Computed values

[BLYP] Al2ScInSb4 (I-4, #82), lattice fixed to that of InGaAl2Sb4: calculated minimum direct energy gap = 1.119 eV